DFT results

PBEsol run on PbTaNbV2O11 (space group R3m) finished: volume of the conventional unit cell (hexagonal axes) = 723.5 Å³, number of formula units Z = 3
r2SCAN run on CuMgYP2 (space group P3m1, trigonal) finished: volume of the conventional unit cell (5 atoms) = 94.60 Å³
PBEsol run on GaP finished: volume of the conventional unit cell = 164.9 Å³, number of formula units Z = 4, volume per atom = 20.62 Å³
optB86b-vdW run on Mo2ZrSiC4 (space group P3m1, trigonal) finished: volume of the conventional unit cell = 103.0 Å³, number of atoms in the cell = 8, volume per atom = 12.87 Å³
HSE06 run on Cd3Se2Te (space group P3m1, trigonal) finished: volume of the conventional unit cell = 186.2 Å³, number of atoms in the cell = 6
PET-MAD-S 1.6 (machine-learned potential) run on Zr4HfCN4 (space group Imm2, orthorhombic) finished: volume of the conventional unit cell = 245.1 Å³, number of atoms in the cell = 20
PBE+D3(BJ) run on 3R-TaS2 finished: volume of the conventional unit cell (hexagonal axes, Z = 3) = 168.5 Å³
r2SCAN run on La4C9 (space group R3c) finished: volume of the conventional unit cell (hexagonal axes) = 1224 Å³, number of atoms in the cell = 78, volume per atom = 15.69 Å³
r2SCAN run on WC (space group P63/mmc, hexagonal) finished: volume of the conventional unit cell = 40.88 Å³, number of formula units Z = 2, volume per atom = 10.22 Å³
r2SCAN run on In2Ga3Sc3N8 (space group Pm) finished: volume of the conventional unit cell (16 atoms) = 216.7 Å³
SevenNet-0 (machine-learned potential) run on TiHf2C3 (space group P-3m1, trigonal) finished: volume of the conventional unit cell (Z = 1) = 70.97 Å³
r2SCAN run on ordered Ta0.4Nb0.6C (space group Immm, orthorhombic) finished: volume of the conventional unit cell = 224.1 Å³, number of atoms in the cell = 20
PET-OMat-S (machine-learned potential) run on Mg2ZnCoF8 (space group P-1) finished: volume of the conventional unit cell (12 atoms) = 141.1 Å³
r2SCAN run on YBC (space group Pnnm) finished: volume of the conventional unit cell (Z = 4) = 169.9 Å³
PBEsol run on Fe3V2Ti (space group P-3m1, trigonal) finished: volume of the conventional unit cell = 70.37 Å³, number of formula units Z = 1
r²SCANh run on MoBe2ZnN4 (space group I-4, tetragonal) finished: volume of the conventional unit cell (16 atoms) = 156.0 Å³
r2SCAN run on BaB2C4 (space group C2, monoclinic) finished: volume of the conventional unit cell (Z = 2) = 186.3 Å³, volume per atom = 13.31 Å³
r²SCAN+D3 run on monoclinic double perovskite NbInSr2O6 finished: volume of the conventional unit cell = 266.2 Å³, number of formula units Z = 2
PBE run on MnCr2C2 (space group Pnma, orthorhombic) finished: volume of the conventional unit cell = 171.6 Å³, number of atoms in the cell = 20
optB86b-vdW run on L12 ScGa3 (space group Pm-3m) finished: volume of the conventional unit cell = 68.06 Å³, number of atoms in the cell = 4, volume per atom = 17.02 Å³
HSE06 run on Ti4ZrSiN2 (space group P-6m2) finished: volume of the conventional unit cell (Z = 1) = 107.7 Å³, volume per atom = 13.46 Å³
r2SCAN run on Na4In3RhSe8 (space group R-3m) finished: volume of the conventional unit cell (hexagonal axes, 48 atoms) = 1113 Å³, volume per atom = 23.18 Å³
r²SCAN+SOC run on Ti4Ni4In2BiSb (space group I-4) finished: volume of the conventional unit cell = 418.7 Å³, number of formula units Z = 2
MACE-MPA-0 (machine-learned potential) run on SnTe (space group P63/mmc) finished: volume of the conventional unit cell (4 atoms) = 132.6 Å³, volume per atom = 33.14 Å³
PET-MAD-S 1.6 (machine-learned potential) run on Hf11Mo (space group Immm) finished: volume of the conventional unit cell (Z = 2) = 519.6 Å³, volume per atom = 21.65 Å³
PBEsol run on AuNb5 (space group Cmmm, orthorhombic) finished: volume of the conventional unit cell = 207.3 Å³, number of formula units Z = 2, volume per atom = 17.28 Å³
PBEsol run on Ti4NbZr3Ge4 (space group Amm2, orthorhombic) finished: volume of the conventional unit cell = 411.0 Å³, number of atoms in the cell = 24
r²SCAN+rVV10 run on Hg3Cd4O7HCl (space group P2/m, monoclinic) finished: volume of the conventional unit cell (32 atoms) = 488.3 Å³, volume per atom = 15.26 Å³
r2SCAN run on SnPd2Ca5 (space group I4/mcm, tetragonal) finished: volume of the conventional unit cell = 895.0 Å³, number of atoms in the cell = 32
MACE-MPA-0 (a learned potential that was trained on PBE), at its own relaxed structure and not DFT's run on B2 AlNi (space group Pm-3m, cubic) finished: volume of the conventional unit cell (Z = 1) = 23.98 Å³, volume per atom = 11.99 Å³
r2SCAN run on Cd2Be2SeTe3 (space group Amm2, orthorhombic) finished: volume of the conventional unit cell = 431.3 Å³, number of formula units Z = 2
r2SCAN run on Pd5BaSi3 (space group Cmcm, orthorhombic) finished: volume of the conventional unit cell (Z = 4) = 641.5 Å³